We ran r2SCAN on VCu2Zn3 in P4/mmm, tetragonal and found that its abs. cross section per particle volume (small sphere in water, 400–700 nm) is 14 μm²/μm³ and its abs. cross section per particle volume (small sphere in water, 700–1350 nm) is 4.8 μm²/μm³.

We ran r2SCAN on TaMo2 in I4/mmm, tetragonal and found that its abs. cross section per particle volume (small sphere in water, 400–700 nm) is 9.7 μm²/μm³ and its abs. cross section per particle volume (small sphere in water, 700–1350 nm) is 4.1 μm²/μm³.

We ran r2SCAN on YScIr2Ga4 in Amm2, orthorhombic and found that its abs. cross section per particle volume (small sphere in water, 400–700 nm) is 18 μm²/μm³ and its abs. cross section per particle volume (small sphere in water, 700–1350 nm) is 5.9 μm²/μm³.

When Zr6CuGa2 in P-62m, hexagonal is calculated with r2SCAN, the abs. cross section per particle volume (small sphere in water, 400–700 nm) is 17 μm²/μm³ and the abs. cross section per particle volume (small sphere in water, 700–1350 nm) is 5.3 μm²/μm³.

We ran r2SCAN on Ni2RhIr2 in P-3m1 and found that its abs. cross section per particle volume (small sphere in water, 400–700 nm) is 8.8 μm²/μm³ and its abs. cross section per particle volume (small sphere in water, 700–1350 nm) is 1.9 μm²/μm³.

We ran r2SCAN on Zr2VMn3 in R-3m, rhombohedral and found that its abs. cross section per particle volume (small sphere in water, 400–700 nm) is 13 μm²/μm³ and its abs. cross section per particle volume (small sphere in water, 700–1350 nm) is 4.9 μm²/μm³.

When Y8P3NSe4 in R-3m, rhombohedral is calculated with r2SCAN, the abs. cross section per particle volume (small sphere in water, 400–700 nm) is 12 μm²/μm³ and the abs. cross section per particle volume (small sphere in water, 700–1350 nm) is 21 μm²/μm³.

When RhPtGa4 in I41/amd, tetragonal is calculated with r2SCAN, the abs. cross section per particle volume (small sphere in water, 400–700 nm) is 27 μm²/μm³ and the abs. cross section per particle volume (small sphere in water, 700–1350 nm) is 1.9 μm²/μm³.

We ran r2SCAN on HfSnSb in P4/nmm, tetragonal and found that its abs. cross section per particle volume (small sphere in water, 400–700 nm) is 9.3 μm²/μm³ and its abs. cross section per particle volume (small sphere in water, 700–1350 nm) is 6.3 μm²/μm³.

When Pt3Al in P4/mbm, tetragonal is calculated with r2SCAN, the abs. cross section per particle volume (small sphere in water, 400–700 nm) is 11 μm²/μm³ and the abs. cross section per particle volume (small sphere in water, 700–1350 nm) is 4.5 μm²/μm³.

When ScNi2B in P6222 is calculated with r2SCAN, the abs. cross section per particle volume (small sphere in water, 400–700 nm) is 13 μm²/μm³ and the abs. cross section per particle volume (small sphere in water, 700–1350 nm) is 4.3 μm²/μm³.

When TlPdTeO6 in P-31c, trigonal is calculated with r2SCAN, the abs. cross section per particle volume (small sphere in water, 400–700 nm) is 9.7 μm²/μm³ and the abs. cross section per particle volume (small sphere in water, 700–1350 nm) is 14 μm²/μm³.

We ran r2SCAN on Y4Pt2Ga5 in P2/m, monoclinic and found that its abs. cross section per particle volume (small sphere in water, 400–700 nm) is 20 μm²/μm³ and its abs. cross section per particle volume (small sphere in water, 700–1350 nm) is 4.8 μm²/μm³.

When Lu2Ni3Si5 in Ibam, orthorhombic is calculated with r2SCAN, the abs. cross section per particle volume (small sphere in water, 400–700 nm) is 13 μm²/μm³ and the abs. cross section per particle volume (small sphere in water, 700–1350 nm) is 5.8 μm²/μm³.

We ran r2SCAN on Y2Ir3ZnGe4 in P-4m2, tetragonal and found that its abs. cross section per particle volume (small sphere in water, 400–700 nm) is 21 μm²/μm³ and its abs. cross section per particle volume (small sphere in water, 700–1350 nm) is 5.8 μm²/μm³.

When BiZrO4 in Cmmm, orthorhombic is calculated with r2SCAN, the abs. cross section per particle volume (small sphere in water, 400–700 nm) is 4.1 μm²/μm³ and the abs. cross section per particle volume (small sphere in water, 700–1350 nm) is 6.7 μm²/μm³.

When RuIr in P-6m2 is calculated with r2SCAN, the abs. cross section per particle volume (small sphere in water, 400–700 nm) is 6.3 μm²/μm³ and the abs. cross section per particle volume (small sphere in water, 700–1350 nm) is 2.9 μm²/μm³.

When YPd5Si2 in Immm, orthorhombic is calculated with r2SCAN, the abs. cross section per particle volume (small sphere in water, 400–700 nm) is 21 μm²/μm³ and the abs. cross section per particle volume (small sphere in water, 700–1350 nm) is 4.7 μm²/μm³.

When Sc2Pd2Ga3Al in Cm, monoclinic is calculated with r2SCAN, the abs. cross section per particle volume (small sphere in water, 400–700 nm) is 17 μm²/μm³ and the abs. cross section per particle volume (small sphere in water, 700–1350 nm) is 5.5 μm²/μm³.

When Y2Pd2Ge3 in Cmcm is calculated with r2SCAN, the abs. cross section per particle volume (small sphere in water, 400–700 nm) is 13 μm²/μm³ and the abs. cross section per particle volume (small sphere in water, 700–1350 nm) is 5.6 μm²/μm³.

We ran r2SCAN on TiV3 in Fm-3m, cubic and found that its abs. cross section per particle volume (small sphere in water, 400–700 nm) is 12 μm²/μm³ and its abs. cross section per particle volume (small sphere in water, 700–1350 nm) is 5.3 μm²/μm³.

We ran r2SCAN on LuAu2In in Fm-3m, cubic and found that its abs. cross section per particle volume (small sphere in water, 400–700 nm) is 29 μm²/μm³ and its abs. cross section per particle volume (small sphere in water, 700–1350 nm) is 2.6 μm²/μm³.

We ran r2SCAN on SrScPt2In in I-4m2, tetragonal and found that its abs. cross section per particle volume (small sphere in water, 400–700 nm) is 18 μm²/μm³ and its abs. cross section per particle volume (small sphere in water, 700–1350 nm) is 9.0 μm²/μm³.

When La2Mg3Cu2Al in Cm is calculated with r2SCAN, the abs. cross section per particle volume (small sphere in water, 400–700 nm) is 17 μm²/μm³ and the abs. cross section per particle volume (small sphere in water, 700–1350 nm) is 4.2 μm²/μm³.